First-principles data

1. silicon monoselenide in Cmc21, orthorhombic, 2D form, layer number N = 1: vdW-DF-cx valence band maximum below the vacuum level 5.1 eV
2. ordered In0.5Al0.5Sb (100) surface in P-4m2, tetragonal, film 15.7 angstroms in thickness: PBEsol valence band maximum below the vacuum level 4.6 eV
3. lithium tetrafluoroantimonate (110) surface in P213, cubic, terminated by SbF over F, from the bulk band edges: HSE06 valence band maximum below the vacuum level 8.4 eV
4. Ga3S2Se in Cm, monoclinic, 2D form, layer number N = 1: r2SCAN+D3(BJ) (remark: doubtful) valence band maximum below the vacuum level 6.2 eV